Calculated properties

LaAu$_{3}$ intermetallic (space group P6$_{3}$/mmc) / r²SCAN / density: 13.35 g/cm³ / cohesive energy: 4.29 eV/atom / states at Fermi level: 0.36 per eV per atom
ordered YGa$_{1.5}$Al$_{1.5}$ (space group R$\bar{3}$m) / r²SCAN / plasma frequency: 3.40 eV / rms Fermi velocity: 5.27 ×10⁵ m/s / resistivity times mean free path: 25.1 ×10⁻¹⁶ Ω m² / lowest plasma frequency: 3.18 eV / highest plasma frequency: 3.81 eV / resistivity times mean free path along best axis: 21.2 ×10⁻¹⁶ Ω m²
GaBr$_{2}$I (space group C2/m) / r²SCAN (remark: doubtful) / hole mass (harmonic mean over directions): 1.516 m_e
La3TiAs5 (space group P63/mcm), electrons / r2SCAN + SOC (remark: The undoped crystal's own electrons and holes change the coefficient by 10 μV/K or more up to 10²¹ per cm³ at 300 K, up to 10²¹ at 600 K and up to 10²¹ at 900 K, and the second set's often at heavier doping and lower temperature too. Those values, of which some even have their sign reversed, hang on the overlap, and on giving electrons and holes the same relaxation time. r2SCAN can close a real gap. HSE06 gives these bands no gap) / Seebeck coefficient at 300 K (doping 1e+18 per cm³): 14 μV/K / Seebeck coefficient at 300 K (doping 1e+19 per cm³): 14 μV/K / Seebeck coefficient at 300 K (doping 1e+20 per cm³): 14 μV/K / Seebeck coefficient at 300 K (doping 1e+21 per cm³): 14 μV/K
Cs$_{3}$BAs$_{2}$ (space group C2/c) / r2SCAN+rVV10 / highest phonon frequency: 1025 cm-1 / highest longitudinal phonon frequency at gamma: 1025 cm-1 / mean phonon frequency: 155 cm-1 / Debye temperature of the mean phonon frequency: 298 K / widest phonon gap: 652 cm-1 / zero point energy: 28.9 meV/atom
scandium gallium antimonide Sc$_{5}$Ga$_{2}$Sb$_{2}$ (space group Cmce) / r²SCAN / states at the Fermi level: 0.40 per eV per atom
Zn2GeS4 (space group I-42m) / r²SCAN / quadrupole coupling size (Ge): 0.805 MHz / highest NQR line (Ge): 0.134 MHz / field gradient Vzz (S): 12.7 ×10²¹ V/m² / field gradient's asymmetry (S): 0.79 / quadrupole coupling size (S): 21.3 MHz / highest NQR line (S): 11.7 MHz
Sc2InAlN4 (space group P2/m), +2.4% uniaxial strain along [100] / HSE / calculated band gap: 2.55 eV
strontium scandium oxide Sr$_{3}$Sc$_{4}$O$_{9}$ (space group R3) / r2SCAN+rVV10 / density: 4.49 g/cm³ / energy above competing phases: 46 meV/atom / cohesive energy: 6.61 eV/atom
NiCu$_{3}$ intermetallic (space group P$\bar{6}$m2) / r²SCAN / magnetic moment: 0.00 μB/atom
Ta3B2 (space group P4/mbm), electrons / r2SCAN + SOC (remark: The undoped crystal's own electrons and holes change the coefficient by 10 μV/K or more up to 10²¹ per cm³ at 300 K, up to 10²¹ at 600 K and up to 10²¹ at 900 K, and the second set's often at heavier doping and lower temperature too. Those values, of which some even have their sign reversed, hang on the overlap, and on giving electrons and holes the same relaxation time. r2SCAN can close a real gap) / Seebeck coefficient at 600 K (doping 1e+18 per cm³): 10 μV/K / Seebeck coefficient at 600 K (doping 1e+19 per cm³): 10 μV/K / Seebeck coefficient at 600 K (doping 1e+20 per cm³): 10 μV/K / Seebeck coefficient at 600 K (doping 1e+21 per cm³): 12 μV/K
C$_{6}$H$_{6}$ONBr (space group P2$_{1}$) / r2SCAN + SOC / r2SCAN gap with the coupling: 3.83 eV
CuGe2P3 (space group Cc), temperature: 300 / Boltzmann equation in r2SCAN / mean lattice thermal conductivity at 300 K by the Boltzmann equation in r2SCAN: 38.40 W/(m K) / lattice thermal conductivity in its worst direction at 300 K by the Boltzmann equation in r2SCAN: 37.22 W/(m K) / ratio of the best direction's lattice thermal conductivity to the worst's at 300 K by the Boltzmann equation in r2SCAN: 1.09 / mean width of the phonons, as a share of their frequency, at 300 K by the Boltzmann equation in r2SCAN: 0.70 % [experiment: CuGe2P3 (phase not stated): thermal conductivity = 3.76 W/(m K) (300 K)]
Ca$_{3}$Mg$_{3}$Zn$_{2}$ intermetallic (space group P$\bar{6}$2m) / PET-OMAD-S (machine-learned potential) (remark: without LO-TO splitting) / highest zone-center phonon: 209 cm-1
rubidium zinc neptunium telluride RbZnNpTe$_{3}$ (space group Cmcm) / r2SCAN+rVV10 / magnetic moment: 0.67 μB/atom
Sr$_{2}$Ag$_{6}$Ga$_{3}$ intermetallic (space group R$\bar{3}$c) / r²SCAN / plasma frequency: 2.91 eV / rms Fermi velocity: 5.03 ×10⁵ m/s / resistivity times mean free path: 31.6 ×10⁻¹⁶ Ω m² / lowest plasma frequency: 2.64 eV / highest plasma frequency: 3.03 eV / resistivity times mean free path along best axis: 30.2 ×10⁻¹⁶ Ω m²
AcHIBr (space group R3m) / r2SCAN+rVV10 / field gradient Vzz (Ac): 18.0 ×10²¹ V/m² / field gradient's asymmetry (Ac): 0.00 / field gradient Vzz (H): -0.33 ×10²¹ V/m² / field gradient's asymmetry (H): 0.00 / quadrupole coupling size (H): 0.023 MHz / highest NQR line (H): 0.017 MHz
scandium tin telluride Sc$_{2}$SnTe$_{4}$ (space group C2/m) / HSE06 + SOC / undoped conductivity over relaxation time (third, 300 K): 0.0058 ×10¹⁸ per Ω m s / undoped conductivity over relaxation time (third, 600 K): 0.23 ×10¹⁸ per Ω m s / undoped conductivity over relaxation time (third, 900 K): 1.1 ×10¹⁸ per Ω m s
ordered CaMgGe$_{0.5}$Si$_{0.5}$ (space group P4mm) / r²SCAN / rms displacement at 298 K (Si, c): 0.093 Å / rms displacement at 298 K (Si, perpendicular to c): 0.092 Å
Nb$_{0.8}$Sr$_{0.2}$O$_{1.6}$N$_{0.4}$ gate dielectric on GaN / r2SCAN with hybrid band edges (remark: a learned potential made the glass) / hole barrier: 0.16 eV
Ca$_{3}$Zn$_{2}$Ga$_{3}$ intermetallic (space group Cmcm) / r²SCAN / nearest neighbours (Zn–Ga): 2.57 Å / nearest neighbours (Ca–Ga): 3.10 Å
film of K$_{2}$S(110) (Fm$\bar{3}$m) on BN(110) (F$\bar{4}$3m) / r2SCAN+rVV10 with HSE06 band edges / valence offset (film less substrate): 0.631 eV / conduction offset (film less substrate): -1.81 eV
TaAu$_{3}$Al$_{2}$ intermetallic (space group P4/mmm) / r²SCAN / density of states within about 0.2 eV of the Fermi level: 0.293 states/eV per atom / Drude plasma energy (mean over directions): 6.041 eV / Drude plasma energy (in the basal plane): 6.341 eV / Drude plasma energy (along c): 5.391 eV / resistivity times mean free path, ρλ (mean over directions): 11.72 10⁻¹⁶ Ω m² / resistivity times mean free path, ρλ (in the basal plane): 10.82 10⁻¹⁶ Ω m²
Sc$_{6}$TeO$_{12}$ (space group R$\bar{3}$), hole transport / HSE06 + SOC / Seebeck coefficient at 900 K (doping 1e+18 per cm³): 871 μV/K / Seebeck coefficient at 900 K (doping 1e+19 per cm³): 673 μV/K / Seebeck coefficient at 900 K (doping 1e+20 per cm³): 475 μV/K / Seebeck coefficient at 900 K (doping 1e+21 per cm³): 277 μV/K